r2SCAN+rVV10 predicts that Cu₂Sn₂O₅ (P1) has a magnetic moment per formula unit of 0.4 μB.